LDA gives TaAg8 [I4/mmm] a unit cell volume of 292.9 Å³ and a number of atoms in the cell of 18. PBE gives CoPt3Si8 [Pmmm] a unit cell volume of 184.6 Å³, a number of atoms in the cell of 12 and a volume per atom of 15.39 Å³. PBEsol predicts that K3TaSe4 [I-42m] has a unit cell volume of 650.2 Å³ and a number of formula units Z of 2. MACE-MPA-0 (machine-learned potential) gives scandium orthoaluminate [Imma] a unit cell volume (Z = 4) of 194.7 Å³. LDA predicts that SnPb2O4 [P1] has a unit cell volume of 234.9 Å³, a number of atoms in the cell of 14 and a volume per atom of 16.78 Å³. r²SCAN gives Ca3Ga2As4 [Pnnm] a unit cell volume of 430.9 Å³ and a number of formula units Z of 2. PBEsol predicts that cubic Pt3Al has a unit cell volume of 58.13 Å³, a number of formula units Z of 1 and a volume per atom of 14.53 Å³. PBEsol predicts that Na2PtSe2 [Cmc2_1] has a unit cell volume of 445.7 Å³, a number of formula units Z of 4 and a volume per atom of 22.29 Å³. r²SCAN+rVV10 predicts that 3R-MoSeS [R3m] has a unit cell volume (hexagonal axes, 9 atoms) of 173.0 Å³. PBE gives TiVO3 [R3c] a unit cell volume (hexagonal axes) of 307.5 Å³ and a number of formula units Z of 6. r²SCAN predicts that Mg2C3 [C2/m] has a unit cell volume (Z = 2) of 108.4 Å³. PBEsol predicts that K2LiGaF6 [Fm-3m] has a unit cell volume (40 atoms) of 502.4 Å³ and a volume per atom of 12.56 Å³.